Simulation summary

Crystal, Space group, Case, Method, Adsorption energy of CO by RPBE [eV]
Zr5Sb3S, P63/mcm, "(10-10) surface, slab: large", RPBE, -1.96
YHf₄N₆, "Cmcm, No. 63", (130) surface plane, RPBE, -1.19